First-principles data

r2SCAN with spin–orbit coupling predicts that holes in Ba3Sn2O7 (I4/mmm) has a Seebeck coefficient at 300 K (doping 1e+18 per cm³) of 756 μV/K, a Seebeck coefficient at 300 K (doping 1e+19 per cm³) of 558 μV/K, a Seebeck coefficient at 300 K (doping 1e+20 per cm³) of 360 μV/K and a Seebeck coefficient at 300 K (doping 1e+21 per cm³) of 167 μV/K.